Calculated properties

DFT (r2SCAN) predicts that TlSrF5 [C2/c] has a heat capacity Cv at 50 K of 34.3 J/(mol K), a heat capacity Cv at 100 K of 84.7 J/(mol K), a heat capacity Cv at 200 K of 137.2 J/(mol K), a heat capacity Cv at 298 K of 155.4 J/(mol K), a heat capacity Cv at 600 K of 169.4 J/(mol K) and a heat capacity Cv at 1000 K of 172.9 J/(mol K).

DFT (r2SCAN) gives Mg₃Ga₂Sn₂ [C2/m] an E_hull of 90 meV per atom, an atomization energy per atom of 2.56 eV/atom, a density of states at the Fermi level of 0.29 per eV per atom, a Sommerfeld parameter γ from the bare DOS at EF of 4.76 mJ/(mol K²), a theoretical density of 4.60 g/cm³ and a formation energy per atom including spin-orbit coupling of -0.089 eV/atom.

r2SCAN, harmonic gives Fe₃Cu₃Zn₂ [P4/mmm] a r2SCAN first phonon gap ω_top/ω_bottom (no gap = 1) of 1, a phonon zero-point energy computed with the r2SCAN functional of 32.3 meV per atom and a vibrational contribution to the entropy at 298 K using the r²SCAN functional of 258.4 J/(mol K).

DFT (r2SCAN) predicts that BaPd₂P₂ [P4/mmm] has an E_hull of 0.0 meV per atom, an atomization energy per atom of 4.31 eV/atom, a density of states at the Fermi level of 0.20 per eV per atom, a Sommerfeld parameter γ from the bare DOS at EF of 2.35 mJ/(mol K²) and a theoretical density of 6.53 g/cm³.